First-principles data

We ran DFT (r2SCAN) on Hf2AgNa3Se6 (C2/m, #12) and found that its atomic volume is 23.4 A^3/atom.